Ru$_2$Mo (P6$_3$/mmc) by PET-OMat-S (machine-learned potential) => atomic volume 14.4 A^3/atom
ZrSnS4 (P-4m2), -2% uniaxial strain along [001] by PET-MAD-S 1.6+D3(BJ) (machine-learned potential) => atomic volume 23.2 A^3/atom